First-principles data

We ran MACE-MPA-0 (machine-learned potential) on Sc3TlN (Pm-3m) and found that its cell volume (Z = 1) is 90.34 Å³.
When Ba3Bi2TeO9 (P-3c1, No. 165) is calculated with optB86b-vdW, the cell volume is 496.2 Å³ and the number of atoms in the cell is 30.
When Nd2WO6 (I41/acd, No. 142) is calculated with r²SCAN, the cell volume is 1030 Å³, the number of formula units Z is 8 and the volume per atom is 14.30 Å³.
When ordered In0.5Al0.5As0.25P0.25Sb0.5 (Pmm2, No. 25) is calculated with GGA-PBE, the cell volume is 230.3 Å³, the number of atoms in the cell is 8 and the volume per atom is 28.79 Å³.
We ran r2SCAN+rVV10 on CuZnSiPSe2 (I-42d, No. 122) and found that its cell volume (48 atoms) is 966.7 Å³.
When VReS3Se (P3m1, No. 156) is calculated with r2SCAN+D3(BJ), the cell volume is 104.5 Å³ and the number of atoms in the cell is 6.
When HfGe (P63/mmc, No. 194) is calculated with GGA-PBEsol, the cell volume is 77.02 Å³ and the number of atoms in the cell is 4.
We ran r²SCAN on Ru3Ga (P4/mmm) and found that its cell volume is 54.20 Å³ and its number of formula units Z is 1.
When Sn2PO4 (C2, No. 5) is calculated with r2SCAN+rVV10, the cell volume (28 atoms) is 482.2 Å³.
We ran GGA-PBEsol on Dy3Ag3Si2Ge (P-62m, No. 189) and found that its cell volume (9 atoms) is 177.0 Å³.
When GdAgOSe (P4bm, No. 100) is calculated with r²SCAN, the cell volume is 299.7 Å³ and the number of atoms in the cell is 16.
When Ca10Pt7Ge3 (P63/mcm, No. 193) is calculated with r²SCAN, the cell volume is 934.0 Å³ and the number of formula units Z is 2.
When Cu2HgSnS2Se2 (C2, No. 5) is calculated with PET-OMAD-S (machine-learned potential), the cell volume (Z = 2) is 358.4 Å³.
We ran r²SCAN on LaRhAl5 (P4/mmm, No. 123) and found that its cell volume (7 atoms) is 135.2 Å³.
When Al is calculated with EAM (force field), the cell volume (4 atoms) is 65.55 Å³.
We ran AM05 on Sr2AgCuAs2 (P-6m2, No. 187) and found that its cell volume (Z = 1) is 139.1 Å³.